Computed values

hybrid DFT (HSE06) predicts that Cs₂NaYbBr₆ (Fm3̄m, no. 225) has a calculated E_g of 2.6 eV.
hybrid DFT (HSE06) gives SbP₃O₉ (C222₁, no. 20) a calculated E_g of 6.0 eV.